crystal; space group; theory; result
Ra2EuTeO6; Fm-3m; r²SCAN; "total solar absorptance of an opaque surface 87 %; T_vis of a 10 nm film 94 %; interband ε2 averaged over 800–2500 nm 3.4"
RbKHg2As2; P-3m1; r2SCAN+rVV10; "total solar absorptance of an opaque surface 68 %; T_vis of a 10 nm film 49 %; width of the hyperbolic region 0.00 eV; interband ε2 averaged over 800–2500 nm 7.7"
Ba2SnN2; Cmce; r²SCAN; "total solar absorptance of an opaque surface 71 %; T_vis of a 10 nm film 60 %; width of the hyperbolic region 0.66 eV; interband ε2 averaged over 800–2500 nm 2.4"
RuIr2Te6; C2/m, #12; r²SCAN; "total solar absorptance of an opaque surface 52 %; T_vis of a 10 nm film 19 %; width of the hyperbolic region 0.00 eV; interband ε2 averaged over 800–2500 nm 12"